Task: estimate the DFT (PBEsol) result for O4SbY [No. 13].
Answer: volume of the unit cell 149.5 Å³ and number of formula units Z 2